{"formula": "HfSc7As4", "sg": "I-42m", "xc": "PBEsol", "cell volume V [Å³]": 462.6, "number of atoms in the cell": 24, "volume per atom [Å³]": 19.27}
{"formula": "cubic Ga1 Li2 Pt1", "sg": "F-43m, no. 216", "xc": "PBE", "conventional cell volume (Z = 4) [Å³]": 223.5, "volume per atom [Å³]": 13.97}